First-principles data

[r2SCAN] Ta5Ge (space group Pnna): average volume per atom = 17 A^3/atom
[HSE06+SOC] CaSnSeS (space group Pmm2): Seebeck coefficient S_c of the undoped material at 300 K = -59 uV/K, Seebeck coefficient S_c of the undoped material at 600 K = -32 uV/K, Seebeck coefficient S_c of the undoped material at 900 K = -37 uV/K
[r²SCAN+rVV10] Cs2CeSm2S6 (space group C2/m): electron effective mass m_n* (density of states) = 33 m_e, 300 K effective density of conduction-band states N_C = 4.8e+21 per cm³, energy separation to the next conduction band = 0.15 eV, hole mass = 2.0 m_e, DOS effective mass m*_DOS (holes) = 3.9 m_e, N_V (300 K) = 1.9e+20 per cm³
[r2SCAN] trigonal Al₂YGe₂ (space group P-3m1): rms atomic displacement of yttrium per Cartesian direction at 0 K = 0.041 Å, rms atomic displacement of aluminum per Cartesian direction at 0 K = 0.055 Å, rms atomic displacement of germanium per Cartesian direction at 0 K = 0.042 Å
[r2SCAN] rhombohedral Zr₄HfMgN₆ (space group R-3m): formation energy per atom = -1.9 eV/atom
[B3LYP] rhombohedral Pd₂Ti₂GeSi (space group R3m): calculated band-gap energy = 1.5 eV
[DD-PBE0] monoclinic BiSbO₄ (space group Cm): calculated band-gap energy = 4.1 eV
[r²SCAN+rVV10] YCuBi2 (space group P4/nmm): 4d-projected local density of states at the Fermi level per eV per yttrium atom = 0.28, 3d-projected local density of states at the Fermi level per eV per copper atom = 0.062, 6s-projected local density of states at the Fermi level per eV per bismuth atom = 0.025, 6p-projected local density of states at the Fermi level per eV per bismuth atom = 0.35
[r2SCAN] tetragonal AlZn₄Pd₃Sr₂ (space group P-4m2): imaginary part of the dielectric constant due to interband transitions at 0.5 eV = 80, imaginary part of the dielectric constant due to interband transitions at 0.75 eV = 64, imaginary part of the dielectric constant due to interband transitions at 1 eV = 38, imaginary part of the dielectric constant due to interband transitions at 1.25 eV = 21, imaginary part of the dielectric constant due to interband transitions at 1.5 eV = 20, imaginary part of the dielectric constant due to interband transitions at 2 eV = 12
[r²SCAN with HSE06 band edges] spinel Sc₂MgSe₄ (space group Fd-3m), scandium self-interstitial (Scᵢ): transition level ε(3+/2+) measured from the VBM = 1.28 eV, transition level ε(3+/2+) measured down from the CBM = 0.75 eV, transition level ε(2+/1+) measured from the VBM = 1.71 eV, transition level ε(2+/1+) measured down from the CBM = 0.33 eV, transition level ε(1+/0) measured from the VBM = 1.98 eV, transition level ε(1+/0) measured down from the CBM = 0.05 eV
[r2SCAN] cubic PtCoZrMg (space group F-43m): reflectance at a wavelength of 450 nm = 49 %, reflectance at a wavelength of 550 nm = 53 %, reflectance at a wavelength of 633 nm = 49 %, reflectance at a wavelength of 650 nm = 49 %
[r²SCAN+rVV10] Cu(001) on Al2O3(0001) (corundum structure) (remark: this method failed a lab check: a work of adhesion's change between two substrates): work of separation = 1.26 J/m2, effective work of adhesion min(W_sep, 2γ_metal) = 1.26 J/m2, Young–Dupré contact angle = 112 ° [expt.: Cu on Al2O3 (α): work of adhesion 0.475 J/m² (solid metal, hydrogen atmosphere, high temperature, contact angle)]